Within r²SCAN, intermetallic NbZnAl (#38) is found to have a plasma frequency of 2.66 eV, a rms Fermi velocity of 4.37 ×10⁵ m/s, a resistivity times mean free path of 31.7 ×10⁻¹⁶ Ω m², a lowest plasma frequency of 2.34 eV, a highest plasma frequency of 3.14 eV and a resistivity times mean free path along best axis of 25.0 ×10⁻¹⁶ Ω m².
Within r²SCAN, NbVPd4 (Pmmm) is found to have a plasma frequency of 3.46 eV, a rms Fermi velocity of 3.29 ×10⁵ m/s, a resistivity times mean free path of 15.4 ×10⁻¹⁶ Ω m², a lowest plasma frequency of 2.81 eV, a highest plasma frequency of 3.96 eV and a resistivity times mean free path along best axis of 12.6 ×10⁻¹⁶ Ω m².
MoIrGa (I4mm) was studied in r²SCAN, where its plasma frequency equals 4.17 eV, its rms Fermi velocity equals 3.73 ×10⁵ m/s, its resistivity times mean free path equals 12.7 ×10⁻¹⁶ Ω m², its lowest plasma frequency equals 3.18 eV, its highest plasma frequency equals 4.59 eV and its resistivity times mean free path along best axis equals 10.3 ×10⁻¹⁶ Ω m².
Within r²SCAN, intermetallic Ba2AgSn3 (#69) is found to have a plasma frequency of 1.23 eV, a rms Fermi velocity of 2.85 ×10⁵ m/s, a resistivity times mean free path of 101 ×10⁻¹⁶ Ω m², a lowest plasma frequency of 0.93 eV, a highest plasma frequency of 1.57 eV and a resistivity times mean free path along best axis of 64.9 ×10⁻¹⁶ Ω m².
intermetallic In4Sn4Bi3 (#2) was studied in r²SCAN+rVV10, where its plasma frequency equals 7.22 eV, its rms Fermi velocity equals 10.8 ×10⁵ m/s, its resistivity times mean free path equals 10.8 ×10⁻¹⁶ Ω m², its lowest plasma frequency equals 7.02 eV, its highest plasma frequency equals 7.50 eV and its resistivity times mean free path along best axis equals 9.82 ×10⁻¹⁶ Ω m².
Within r²SCAN, intermetallic ScHf2Ru3 (#123) is found to have a plasma frequency of 5.41 eV, a rms Fermi velocity of 7.97 ×10⁵ m/s, a resistivity times mean free path of 13.9 ×10⁻¹⁶ Ω m², a lowest plasma frequency of 5.31 eV, a highest plasma frequency of 5.46 eV and a resistivity times mean free path along best axis of 13.6 ×10⁻¹⁶ Ω m².
CaAu3In2 (P6/mmm) was studied in r²SCAN, where its plasma frequency equals 5.25 eV, its rms Fermi velocity equals 8.38 ×10⁵ m/s, its resistivity times mean free path equals 16.5 ×10⁻¹⁶ Ω m², its lowest plasma frequency equals 4.27 eV, its highest plasma frequency equals 6.81 eV and its resistivity times mean free path along best axis equals 11.9 ×10⁻¹⁶ Ω m².
intermetallic Mg3AgAu5 (#193) was studied in r²SCAN, where its plasma frequency equals 6.64 eV, its rms Fermi velocity equals 10.2 ×10⁵ m/s, its resistivity times mean free path equals 12.1 ×10⁻¹⁶ Ω m², its lowest plasma frequency equals 6.50 eV, its highest plasma frequency equals 6.71 eV and its resistivity times mean free path along best axis equals 11.7 ×10⁻¹⁶ Ω m².
intermetallic V2CoRh9 (#123) was studied in r²SCAN, where its plasma frequency equals 3.65 eV, its rms Fermi velocity equals 3.19 ×10⁵ m/s, its resistivity times mean free path equals 13.3 ×10⁻¹⁶ Ω m², its lowest plasma frequency equals 3.40 eV, its highest plasma frequency equals 3.76 eV and its resistivity times mean free path along best axis equals 12.3 ×10⁻¹⁶ Ω m².
Within r²SCAN, the calcium nickel copper arsenide Ca2NiCuAs2 (#187) is found to have a plasma frequency of 3.52 eV, a rms Fermi velocity of 5.00 ×10⁵ m/s, a resistivity times mean free path of 22.9 ×10⁻¹⁶ Ω m², a lowest plasma frequency of 0.69 eV, a highest plasma frequency of 4.29 eV and a resistivity times mean free path along best axis of 16.1 ×10⁻¹⁶ Ω m².
intermetallic Y3CoGa3Sn2 (#189) was studied in r²SCAN, where its plasma frequency equals 2.90 eV, its rms Fermi velocity equals 4.49 ×10⁵ m/s, its resistivity times mean free path equals 28.1 ×10⁻¹⁶ Ω m², its lowest plasma frequency equals 2.86 eV, its highest plasma frequency equals 2.97 eV and its resistivity times mean free path along best axis equals 25.4 ×10⁻¹⁶ Ω m².
Within r²SCAN+rVV10, intermetallic SrInSnBi (#47) is found to have a plasma frequency of 6.35 eV, a rms Fermi velocity of 10.3 ×10⁵ m/s, a resistivity times mean free path of 13.4 ×10⁻¹⁶ Ω m², a lowest plasma frequency of 5.16 eV, a highest plasma frequency of 7.00 eV and a resistivity times mean free path along best axis of 11.8 ×10⁻¹⁶ Ω m².
intermetallic YGa2 (#74) was studied in r²SCAN, where its plasma frequency equals 4.11 eV, its rms Fermi velocity equals 5.14 ×10⁵ m/s, its resistivity times mean free path equals 15.9 ×10⁻¹⁶ Ω m², its lowest plasma frequency equals 3.76 eV, its highest plasma frequency equals 4.70 eV and its resistivity times mean free path along best axis equals 11.4 ×10⁻¹⁶ Ω m².
intermetallic BaCu2Al5 (#71) was studied in r²SCAN, where its plasma frequency equals 4.66 eV, its rms Fermi velocity equals 8.00 ×10⁵ m/s, its resistivity times mean free path equals 19.0 ×10⁻¹⁶ Ω m², its lowest plasma frequency equals 4.00 eV, its highest plasma frequency equals 5.60 eV and its resistivity times mean free path along best axis equals 14.0 ×10⁻¹⁶ Ω m².
Within r²SCAN, intermetallic MgRh2Zn3 (#11) is found to have a plasma frequency of 4.20 eV, a rms Fermi velocity of 4.98 ×10⁵ m/s, a resistivity times mean free path of 15.0 ×10⁻¹⁶ Ω m², a lowest plasma frequency of 3.25 eV, a highest plasma frequency of 5.28 eV and a resistivity times mean free path along best axis of 10.7 ×10⁻¹⁶ Ω m².
YPd5Ag2 (I4/mmm) was studied in r²SCAN, where its plasma frequency equals 3.94 eV, its rms Fermi velocity equals 5.32 ×10⁵ m/s, its resistivity times mean free path equals 19.8 ×10⁻¹⁶ Ω m², its lowest plasma frequency equals 3.80 eV, its highest plasma frequency equals 4.02 eV and its resistivity times mean free path along best axis equals 19.1 ×10⁻¹⁶ Ω m².
Within r²SCAN+rVV10, BaYbCdP2 (Cmc21) is found to have a plasma frequency of 0.61 eV, a rms Fermi velocity of 1.61 ×10⁵ m/s, a resistivity times mean free path of 331 ×10⁻¹⁶ Ω m², a lowest plasma frequency of 0.35 eV, a highest plasma frequency of 0.92 eV and a resistivity times mean free path along best axis of 161 ×10⁻¹⁶ Ω m².
Within r²SCAN, YV6Sn4Ge2 (P6/mmm) is found to have a plasma frequency of 2.33 eV, a rms Fermi velocity of 2.81 ×10⁵ m/s, a resistivity times mean free path of 27.2 ×10⁻¹⁶ Ω m², a lowest plasma frequency of 1.87 eV, a highest plasma frequency of 2.53 eV and a resistivity times mean free path along best axis of 23.2 ×10⁻¹⁶ Ω m².
Within r²SCAN, intermetallic V4W4Cr (#139) is found to have a plasma frequency of 6.22 eV, a rms Fermi velocity of 5.24 ×10⁵ m/s, a resistivity times mean free path of 7.53 ×10⁻¹⁶ Ω m², a lowest plasma frequency of 5.97 eV, a highest plasma frequency of 6.69 eV and a resistivity times mean free path along best axis of 6.44 ×10⁻¹⁶ Ω m².
ScAuIn2 (I4/mmm) was studied in r²SCAN, where its plasma frequency equals 4.72 eV, its rms Fermi velocity equals 7.77 ×10⁵ m/s, its resistivity times mean free path equals 17.8 ×10⁻¹⁶ Ω m², its lowest plasma frequency equals 3.47 eV, its highest plasma frequency equals 5.24 eV and its resistivity times mean free path along best axis equals 14.7 ×10⁻¹⁶ Ω m².
intermetallic Pd8Cu3Au8 (#2) was studied in r²SCAN, where its plasma frequency equals 5.19 eV, its rms Fermi velocity equals 6.96 ×10⁵ m/s, its resistivity times mean free path equals 13.4 ×10⁻¹⁶ Ω m², its lowest plasma frequency equals 4.82 eV, its highest plasma frequency equals 5.54 eV and its resistivity times mean free path along best axis equals 12.4 ×10⁻¹⁶ Ω m².
Within r²SCAN, HfNi2Ga5 (I4/mmm) is found to have a plasma frequency of 4.55 eV, a rms Fermi velocity of 6.16 ×10⁵ m/s, a resistivity times mean free path of 15.3 ×10⁻¹⁶ Ω m², a lowest plasma frequency of 3.50 eV, a highest plasma frequency of 4.99 eV and a resistivity times mean free path along best axis of 12.9 ×10⁻¹⁶ Ω m².
Within r²SCAN+rVV10, Y6ScTe8 (Fm-3m) is found to have a plasma frequency of 3.77 eV, a rms Fermi velocity of 5.82 ×10⁵ m/s and a resistivity times mean free path of 21.7 ×10⁻¹⁶ Ω m².
Within r²SCAN, intermetallic YMg4Zn2 (#136) is found to have a plasma frequency of 3.80 eV, a rms Fermi velocity of 5.40 ×10⁵ m/s, a resistivity times mean free path of 20.2 ×10⁻¹⁶ Ω m², a lowest plasma frequency of 3.50 eV, a highest plasma frequency of 4.33 eV and a resistivity times mean free path along best axis of 17.1 ×10⁻¹⁶ Ω m².
Within r²SCAN, intermetallic La6Fe2Zn (#71) is found to have a plasma frequency of 1.86 eV, a rms Fermi velocity of 2.22 ×10⁵ m/s, a resistivity times mean free path of 34.8 ×10⁻¹⁶ Ω m², a lowest plasma frequency of 1.63 eV, a highest plasma frequency of 2.04 eV and a resistivity times mean free path along best axis of 31.1 ×10⁻¹⁶ Ω m².
Within r²SCAN, intermetallic SrNiZnGa (#160) is found to have a plasma frequency of 5.02 eV, a rms Fermi velocity of 6.67 ×10⁵ m/s, a resistivity times mean free path of 14.1 ×10⁻¹⁶ Ω m², a lowest plasma frequency of 2.63 eV, a highest plasma frequency of 5.86 eV and a resistivity times mean free path along best axis of 10.8 ×10⁻¹⁶ Ω m².
Li9Al4 (C2/m) was studied in r²SCAN, where its plasma frequency equals 4.06 eV, its rms Fermi velocity equals 6.90 ×10⁵ m/s, its resistivity times mean free path equals 22.0 ×10⁻¹⁶ Ω m², its lowest plasma frequency equals 3.41 eV, its highest plasma frequency equals 4.73 eV and its resistivity times mean free path along best axis equals 16.3 ×10⁻¹⁶ Ω m².
Within r²SCAN, the scandium tantalum indium carbide Sc2Ta4In3C3 (#15) is found to have a plasma frequency of 2.41 eV, a rms Fermi velocity of 3.02 ×10⁵ m/s, a resistivity times mean free path of 28.3 ×10⁻¹⁶ Ω m², a lowest plasma frequency of 1.80 eV, a highest plasma frequency of 2.67 eV and a resistivity times mean free path along best axis of 23.3 ×10⁻¹⁶ Ω m².
Ca4MgZn (P4/mmm) was studied in r²SCAN, where its plasma frequency equals 4.34 eV, its rms Fermi velocity equals 5.24 ×10⁵ m/s, its resistivity times mean free path equals 14.7 ×10⁻¹⁶ Ω m², its lowest plasma frequency equals 4.11 eV, its highest plasma frequency equals 4.45 eV and its resistivity times mean free path along best axis equals 14.3 ×10⁻¹⁶ Ω m².
Within r²SCAN, the molybdenum palladium platinum nitride Mo3PdPtN (#198) is found to have a plasma frequency of 1.36 eV, a rms Fermi velocity of 2.15 ×10⁵ m/s and a resistivity times mean free path of 63.2 ×10⁻¹⁶ Ω m².
Within r²SCAN, the zirconium titanium nitride Zr2TiN2 (#12) is found to have a plasma frequency of 3.25 eV, a rms Fermi velocity of 4.02 ×10⁵ m/s, a resistivity times mean free path of 20.5 ×10⁻¹⁶ Ω m², a lowest plasma frequency of 2.46 eV, a highest plasma frequency of 4.03 eV and a resistivity times mean free path along best axis of 14.9 ×10⁻¹⁶ Ω m².
Within r²SCAN, the protactinium platinum beryllium silicide Pa2Pt4BeSi3 (#115) is found to have a plasma frequency of 2.74 eV, a rms Fermi velocity of 3.20 ×10⁵ m/s, a resistivity times mean free path of 21.6 ×10⁻¹⁶ Ω m², a lowest plasma frequency of 1.73 eV, a highest plasma frequency of 3.12 eV and a resistivity times mean free path along best axis of 16.6 ×10⁻¹⁶ Ω m².